When the (1 0 1) surface plane of Sr2ZnWO6 (strontium zinc tungstate) (No. 87) is calculated with DFT (r2SCAN) (remark: may be polar), the surface energy σ is 1.71 J/m^2.
We ran DFT (r2SCAN) on CaAgAu4In2 (No. 166) and found that its (ρλ)_max (worst transport axis) is 15.7 ×10⁻¹⁶ Ω m².
When MgAu2(SO4)4 (Fdd2) is calculated with DFT (r2SCAN), the energy above hull (E_hull) is 0.0 meV/atom, the cohesive energy E_c is 4.14 eV/atom, the theoretical density is 4.23 g/cc and the SOC-corrected formation energy is -1.287 eV/atom.
When CrTi3(PO4)6 (No. 146) is calculated with hybrid DFT (HSE06), the calculated E_g (direct) is 1.45 eV and the calculated E_g (with SOC) is 1.39 eV.
We ran HSE06 with spin–orbit coupling on free carriers (electrons) in IrSbP (No. 14) and found that its maximum S²σ/τ at room temperature is 20 ×10¹⁰ W/(m K² s), its maximum S²σ/τ at 600 K is 49 ×10¹⁰ W/(m K² s) and its maximum S²σ/τ at 900 K is 69 ×10¹⁰ W/(m K² s).
We ran DFT (r2SCAN) on CaZn2GaAl (No. 44) and found that its λ_dip (reflectance) is 420 nm and its dip reflectance is 51 %.
We ran DFT (r2SCAN) on Sr6YAl(BO3)6 (No. 148) and found that its hole effective mass in the Fröhlich model is 16 m₀ and its Fröhlich-model mass m* of conduction electrons is 0.52 m₀.
When HfIr3 (No. 221) is calculated with DFT (r2SCAN) (remark: without LO-TO splitting), the highest phonon wavenumber at q = 0 (without LO–TO splitting) is 175 1/cm.
When BaNi2Sn2O7 (I4/mmm) is calculated with GW (G₀W₀@r²SCAN), the calculated E_g is 2.46 eV.
When Ca2Cu3Ge2 (No. 12) is calculated with DFT (r2SCAN), the N_3d(E_F) of Ca in states/(eV·Ca atom) is 0.27, the N_3d(E_F) of Cu in states/(eV·Cu atom) is 0.10, the N_4s(E_F) of Ge in states/(eV·Ge atom) is 0.039 and the N_4p(E_F) of Ge in states/(eV·Ge atom) is 0.38.
When MnInF4 (No. 2) is calculated with r²SCAN+U, the mean Bader atomic volume of manganese is 10.0 Å^3, the mean Bader atomic volume of indium is 15.8 Å^3 and the mean Bader atomic volume of fluorine is 12.6 Å^3.
We ran r²SCAN+rVV10 and r²SCAN on BiGaS3 (No. 40) and found that its electron Fröhlich coupling constant is 0.987, its conduction-band polaron binding energy is 30 meV, its electron polaron effective mass is 0.39 m₀, its α_h is 1.86, its E_b (hole polaron) is 57 meV and its polaron-renormalized hole effective mass is 1.7 m₀.
We ran hybrid DFT (HSE06) on a Cu-on-Nb antisite defect in KCu2NbSe4 (No. 40) (remark: further charges may be stable) and found that its E(+/−) - E_VBM is 0.59 eV, its E_CBM - E(+/−) is 1.62 eV, its E(−/2−) - E_VBM is 1.26 eV, its E_CBM - E(−/2−) is 0.96 eV, its E(2−/3−) - E_VBM is 2.01 eV and its E_CBM - E(2−/3−) is 0.21 eV.
When FeOF (iron(III) oxyfluoride) (No. 14) is calculated with r²SCAN+U, the volume is 11.1 Å^3/atom.
We ran DFT (r2SCAN) on SrCaAuSn (No. 216) and found that its electronic density of states N(E_F) with SO coupling is 0.57 per eV per atom.
We ran DFT (r2SCAN) on BaCoGa2 (No. 63) and found that its n(Ba 5p) per atom summed over filled states is 5.9, its centre of gravity of the occupied Ba 5p states with respect to the Fermi energy is -13.86 eV, its n(Co 3d) per atom summed over filled states is 7.8, its centre of gravity of the occupied Co 3d states with respect to the Fermi energy is -2.15 eV, its n(Ga 4s) per atom summed over filled states is 1.3 and its centre of gravity of the occupied Ga 4s states with respect to the Fermi energy is -6.27 eV.